Calculated properties

According to PBEsol+DMFT, the platinum nickel sulfide PtNi3S6 (R3) has a Sommerfeld coefficient of 12.54 mJ/(mol K²). At the PBEsol+DMFT level, the (10-10) face of intermetallic NiCu (P6_3/mmc) (4.3 Å thick) shows a Sommerfeld coefficient of 18.690 mJ/(mol K²). At the PBEsol+DMFT level, the iron silver sulfide Fe2AgS4 (Fd-3m) (remark: not the ground state) shows a Sommerfeld coefficient of 59.276 mJ/(mol K²). According to PBEsol+DMFT, the scandium cobalt arsenide Sc2CoAs (Amm2) has a Sommerfeld coefficient of 9.052 mJ/(mol K²). At the PBEsol+DMFT level, the vanadium tantalum carbide VTaC2 (R-3m) (lattice parameters set to HfTaC2 values) shows a Sommerfeld coefficient of 6.136 mJ/(mol K²). According to PBEsol+DMFT, the titanium carbide Ti2C (P4_2/mnm) has a Sommerfeld coefficient of 5.481 mJ/(mol K²). At the PBEsol+DMFT level, the titanium niobium vanadium nitride TiNbV2N4 (P4/mmm) (under biaxial strain of -2% in the (110) plane) shows a Sommerfeld coefficient of 41.040 mJ/(mol K²). At the PBEsol+DMFT level, the zirconium chromium germanide ZrCr6Ge6 (P6/mmm) shows a Sommerfeld coefficient of 34.33 mJ/(mol K²). At the PBEsol+DMFT level, intermetallic Rh3NiGa2 (P-3m1) ([0001]–[11-20] shear strain: +0.75%) shows a Sommerfeld coefficient of 26.904 mJ/(mol K²). At the PBEsol+DMFT level, CoNiAs (P-62m) shows a Sommerfeld coefficient of 8.145 mJ/(mol K²). According to PBEsol+DMFT, the palladium platinum selenide Pd4PtSe (C2/m) has a Sommerfeld coefficient of 11.286 mJ/(mol K²). According to PBEsol+DMFT, Ru (Fm-3m) has a Sommerfeld coefficient of 3.147 mJ/(mol K²). Measurements on Ru (P63/mmc) find a Sommerfeld coefficient of 3 mJ/(mol K²). At the PBEsol+DMFT level, the scandium iron carbide ScFeC2 (P4/nmm) shows a Sommerfeld coefficient of 12.800 mJ/(mol K²). According to PBEsol+DMFT, the (110) face of intermetallic ScRu2Bi (Fm-3m) (4.5 Å thick) has a Sommerfeld coefficient of 9.908 mJ/(mol K²). According to PBEsol+DMFT, HfZr2TiN4 (Pmmm) has a Sommerfeld coefficient of 7.352 mJ/(mol K²). According to PBEsol+DMFT, NbMoSe3Te (Imm2) has a Sommerfeld coefficient of 7.452 mJ/(mol K²). At the PBEsol+DMFT level, VGe2 (I4/mmm) shows a Sommerfeld coefficient of 3.621 mJ/(mol K²). According to PBEsol+DMFT, intermetallic W5TiAl2 (P-4m2) has a Sommerfeld coefficient of 9.784 mJ/(mol K²). At the PBEsol+DMFT level, intermetallic Co9ZnGa2 (P4/mmm) (lattice parameters set to Cu9ZnGa2 values) shows a Sommerfeld coefficient of 304.2 mJ/(mol K²). At the PBEsol+DMFT level, the hafnium vanadium telluride Hf2VTe6 (C2/m) shows a Sommerfeld coefficient of 54.594 mJ/(mol K²). At the PBEsol+DMFT level, Nb2PtNi (I4/mmm) shows a Sommerfeld coefficient of 9.004 mJ/(mol K²). According to PBEsol+DMFT, intermetallic VCo3Al2 (P4/mmm) has a Sommerfeld coefficient of 37.446 mJ/(mol K²). According to PBEsol+DMFT, TaMn2Al (Fm-3m) has a Sommerfeld coefficient of 28.984 mJ/(mol K²). According to PBEsol+DMFT, the strontium cobalt silicide SrCoSi (P4/nmm) has a Sommerfeld coefficient of 4.248 mJ/(mol K²). According to PBEsol+DMFT, 1T-VS2 (P-3m1) has a Sommerfeld coefficient of 7.473 mJ/(mol K²). According to PBEsol+DMFT, the (110) surface of La2PdGa (P4/mmm) (5.1 Å film) has a Sommerfeld coefficient of 11.980 mJ/(mol K²). According to PBEsol+DMFT, MnNiSeS (Pmm2) ((1+1) SL) has a Sommerfeld coefficient of 12.016 mJ/(mol K²). At the PBEsol+DMFT level, the (100) face of lanthanum ruthenium iridium boride LaRuIrB2 (I-4m2) (3.9 Å thick) shows a Sommerfeld coefficient of 11.930 mJ/(mol K²). According to PBEsol+DMFT, LaNiAs2 (P4/nmm) (+1% biaxial strain in the (001) plane) has a Sommerfeld coefficient of 7.688 mJ/(mol K²). At the PBEsol+DMFT level, intermetallic RhAl (P2_13) shows a Sommerfeld coefficient of 0.582 mJ/(mol K²). According to PBEsol+DMFT, intermetallic Ca2RuZn6 (P-3m1) has a Sommerfeld coefficient of 11.367 mJ/(mol K²). At the PBEsol+DMFT level, intermetallic Zr3TiCu2Au6 (I4mm) shows a Sommerfeld coefficient of 28.40 mJ/(mol K²).